First-principles data

Formula  Symmetry  Theory  Remark  Result
SnGaZn2Au4La2  C222, No. 21  MACE-MPA-0 (machine-learned potential)  -  unit-cell volume 444.7 Å³; number of atoms in the cell 20
InLi6Ba2  P-3m1, No. 164  PET-OMat-S (machine-learned potential)  -  unit-cell volume (Z = 1) 258.9 Å³
Sn2AgY  P4/mmm, No. 123  r²SCAN  -  unit-cell volume (4 atoms) 93.88 Å³
ZnPtAgSc  F-43m, No. 216  PBEsol  -  unit-cell volume 258.8 Å³; number of atoms in the cell 16
ZnAgAu2  P4/mmm, No. 123  r²SCAN+D3(BJ)  -  unit-cell volume (4 atoms) 64.69 Å³; volume per atom 16.17 Å³
GaIn3Se4  Pm, No. 6  r²SCAN+D3(BJ)  -  unit-cell volume 225.4 Å³; number of formula units Z 1
AlO  Immm, No. 71  MACE-MPA-0 (machine-learned potential)  -  unit-cell volume 100.4 Å³; number of formula units Z 4
SrCa3Cu2O6  Cm  r²SCAN  -  unit-cell volume 310.3 Å³; number of formula units Z 2
SrYPb4  I-4m2  PBEsol  -  unit-cell volume (Z = 2) 388.1 Å³; volume per atom 32.34 Å³
Rb2Ga2SiGe  Amm2  r²SCAN  -  unit-cell volume 354.1 Å³; number of formula units Z 2
Zn2KI5  C2, No. 5  r²SCAN  -  unit-cell volume (Z = 2) 666.1 Å³
Hf2C  P-3m1, No. 164  AM05  -  unit-cell volume 48.33 Å³; number of atoms in the cell 3
PtKAtO6  P312, No. 149  r²SCAN  -  unit-cell volume 148.0 Å³; number of atoms in the cell 9; volume per atom 16.44 Å³
CoAgLa4O8  Cmmm, No. 65  PBE+U  -  unit-cell volume 410.2 Å³; number of atoms in the cell 28; volume per atom 14.65 Å³
V3Ge2Sn  Imm2, No. 44  r²SCAN  doubtful  unit-cell volume (12 atoms) 226.1 Å³
MoW5  C2/m, No. 12  PBEsol  -  unit-cell volume 187.9 Å³; number of atoms in the cell 12
LaCa9Ba17O27  P3m1, No. 156  PBE0  -  unit-cell volume (Z = 1) 992.5 Å³; volume per atom 18.38 Å³
Ni4Ru4WMo  Amm2, No. 38  r²SCAN  -  unit-cell volume 255.7 Å³; number of atoms in the cell 20
Y2O2Te  I4/mmm  r²SCAN  -  unit-cell volume 192.0 Å³; number of atoms in the cell 10
wurtzite InAs  -  r²SCAN+D3(BJ)-ATM+SOC  -  unit-cell volume (Z = 2) 112.5 Å³
WK2Cl6  Fm-3m, No. 225  PBEsol  -  unit-cell volume (36 atoms) 896.1 Å³
ZrAl2  P6/mmm  PBEsol  -  unit-cell volume (Z = 1) 53.13 Å³
Sr5PtC2S2  Cmcm  r²SCAN  -  unit-cell volume 1096 Å³; number of atoms in the cell 40
ZnMgF4  I41md, No. 109  PET-OMAD-S (machine-learned potential)  -  unit-cell volume 271.6 Å³; number of atoms in the cell 24